Computed values

DFT (PBEsol) predicts that TaBe2 in Fd-3m has an energy of formation of -0.19 eV/atom.
r2SCAN+rVV10 gives RbLiTeI6 in P312 an energy of formation of -0.73 eV/atom.
DFT-LDA gives ordered Sc3Hf0.5Zr0.5 in Pm (superlattice period 1 + 1) (remark: doubtful: it includes the strain energy of another functional's geometry) an energy of formation of 0.05 eV/atom.
DFT (r2SCAN) predicts that Rh2CuInB in P4/mmm has an energy of formation of -0.32 eV/atom.
vdW-DF3-opt1 gives GaAl3P3As in R3m an energy of formation of -0.56 eV/atom.
DFT (r2SCAN) gives CaZnGa4 in P6/mmm an energy of formation of -0.24 eV/atom.
DFT-LDA predicts that GaB2As2Sb in Imm2 (remark: doubtful: it includes the strain energy of another functional's geometry) has an energy of formation of 0.16 eV/atom.
DFT (r2SCAN) gives CsBaHfNbO6 in F-43m an energy of formation of -3.10 eV/atom.
rVV10 predicts that ReSTe in P-1 has an energy of formation of -0.33 eV/atom.
DFT (r2SCAN) predicts that ordered Ga0.2In0.8As0.6Sb0.4 in R3m has an energy of formation of -0.31 eV/atom.
BLYP gives Ir2MnAl in P4/mmm an energy of formation of -0.60 eV/atom.
When Sr3Al2O6 (Pa-3) is measured, the formation enthalpy is -3544.7 kJ/mol (298 K). DFT (r2SCAN) gives Sr3Al2O6 in I4/mmm an energy of formation of -3.17 eV/atom.
SCAN+rVV10 gives MnFe7B8 in Cm (remark: doubtful: it includes the strain energy of another functional's geometry) an energy of formation of -0.31 eV/atom.
DFT (r2SCAN) predicts that Co3CuAl2 in Cm (remark: doubtful: it relaxed to a cell whose proportions differ from the given one's by over 8%) has an energy of formation of -0.18 eV/atom.
DFT (r2SCAN) gives IrAgZn4 in C2/m an energy of formation of -0.13 eV/atom.
hybrid DFT (HSE06) predicts that TiAg2Al in Fm-3m has an energy of formation of -0.04 eV/atom.